DFT results

ordered Sn0.125Ge0.875Te in R3m, electrons as charge carriers by r²SCAN + spin-orbit coupling (remark: The undoped crystal's own electrons and holes change the coefficient by 10 μV/K or more up to 10¹⁹ per cm³ at 600 K and up to 10¹⁹ at 900 K, and the second set's often at heavier doping and lower temperature too. Those values, of which some even have their sign reversed, hang on the gap, and on giving electrons and holes the same relaxation time. r2SCAN usually makes a gap too narrow. HSE06 gives these bands a gap of 0.53 eV) → absolute Seebeck coefficient S(T = 600 K) at doping level N = 1e+18 cm⁻³ -169 uV/K, absolute Seebeck coefficient S(T = 600 K) at doping level N = 1e+19 cm⁻³ -340 uV/K, absolute Seebeck coefficient S(T = 600 K) at doping level N = 1e+20 cm⁻³ -193 uV/K, absolute Seebeck coefficient S(T = 600 K) at doping level N = 1e+21 cm⁻³ -114 uV/K
CaY2Pd3Al3 in Amm2 by r²SCAN with the coupling to phonons → Sommerfeld constant γ from r2SCAN 17.98 mJ/(mol K²)
Zn0.8125Mg0.1875S0.125Se0.875/In0.75Al0.25P on GaAs(110) by HSE06 + spin-orbit coupling (remark: this method failed a lab check: barrier for electrons) → conduction-band offset (In0.75Al0.25P minus Zn0.8125Mg0.1875S0.125Se0.875) 0.031 eV
AgSeCl4 in C2/c by HSE06 → theoretical band gap 0.96 eV
CrMnAlC in P-3m1 by r²SCAN → spectral reflectance R(λ) at 450 nm 44 %, spectral reflectance R(λ) at 550 nm 49 %, spectral reflectance R(λ) at 633 nm 49 %, spectral reflectance R(λ) at 650 nm 48 %
ordered Mg0.2Zn0.8S0.2Se0.8 in I-4m2, [001] axis strained uniaxially by +2% by SevenNet-l3i5 (machine-learned potential) → lowest Γ-point phonon frequency excluding acoustic modes (imaginary reported as negative) 43.68 1/cm
HfTe4 in P4/mcc by r²SCAN → plasma frequency along the a axis 1.9 eV, c-axis plasma frequency 1.2 eV
titanium tantalum oxide (Ti3TaO8) in P2 by r²SCAN+U → mean Bader basin volume V_Bader of Ti 7.3 Å^3, mean Bader basin volume V_Bader of Ta 9.0 Å^3, mean Bader basin volume V_Bader of O 12.3 Å^3
sodium lead molybdenum fluoride (NaPbMoF6) in P-31c by r²SCAN+U → magnetic moment on the molybdenum atom 1.76 μ_B
calcium rhodium palladium arsenide (Ca2Rh3PdAs4) in P-4m2 by r²SCAN (remark: metallic, and in good metals electrons carry most of the heat) → bulk-to-shear modulus ratio 5.73, longitudinal speed of sound 4.52 km s⁻¹, vt 1.70 km s⁻¹, average elastic wave velocity vm 1.93 km s⁻¹, Debye temperature 218 K, minimum lattice contribution to the thermal conductivity 0.64 W/m·K
KGeH3 in P21/m, Al on Ge's site, in equilibrium with the phases into which the crystal would decompose by r²SCAN with HSE06 band edges → formation energy in the +1 charge state with the Fermi level at the valence band maximum -0.57 eV, formation energy in the 0 charge state with the Fermi level at the valence band maximum 1.36 eV, formation energy in the -1 charge state with the Fermi level at the valence band maximum 3.49 eV
intermetallic NiCu5 in Amm2 by r²SCAN → optical absorption per unit volume of a small spherical particle in water between 400 and 700 nm 19 μm²/μm³, optical absorption per unit volume of a small spherical particle in water between 700 and 1350 nm 3.8 μm²/μm³
intermetallic MgGa5 in C2/m by r²SCAN → EFG tensor eigenvalue Vzz for Mg 0.77 ×10²¹ V/m², Mg quadrupolar asymmetry parameter ηQ 0.71, abs(CQ) for Mg 3.69 MHz, highest zero-field quadrupole resonance frequency of the Mg nuclei 1.02 MHz
AlInP2(100) [P-4m2] [zincblende (110)] on Ba2CaWO6(001) [I4/m] by r²SCAN+rVV10 → interface separation energy 1.31 J/m², smallest cross-interface atomic separation 1.78 angstrom, dipole-induced potential shift at the interface 3.06 eV
TiV5(PO4)6 in P1 by HSE06 → theoretical direct band gap 0.60 eV
CdSiN2 in I-42d, +1.2% biaxial strain in the (001) plane by DD-RSH-CAM → theoretical band gap 3.46 eV